First-principles data

Q: What does r2SCAN meta-GGA give for Ba4TiAs4 [P-43n]?
A: The net magnetic moment μ is 0.00 Bohr magnetons per atom.

Q: What does HSE06 hybrid DFT give for tetragonal Sc3Co2Zn [P4/mmm]?
A: The net magnetic moment μ is 0.13 Bohr magnetons per atom.

Q: What does r²SCAN+rVV10 give for K5ZnO2Te [P4/mmm]?
A: The net magnetic moment μ is 0.09 Bohr magnetons per atom.

Q: What does r2SCAN meta-GGA give for monoclinic Na2MgSiSe4 [C2]?
A: The net magnetic moment μ is 0.00 Bohr magnetons per atom.

Q: What does r2SCAN meta-GGA give for cubic AuCr2S4 [Fd-3m]?
A: The net magnetic moment μ is 0.75 Bohr magnetons per atom.

Task: estimate the r2SCAN meta-GGA result for rhombohedral Rb2BaPu3O12 [R-3m].
Answer: net magnetic moment μ 0.00 Bohr magnetons per atom

Q: What does r2SCAN meta-GGA give for tetragonal CuMgRhF6 [P4_2nm]?
A: The net magnetic moment μ is 0.00 Bohr magnetons per atom.

Task: estimate the r²SCAN+U result for Tl2SrFe3F12 [C2/m].
Answer: net magnetic moment μ 0.22 Bohr magnetons per atom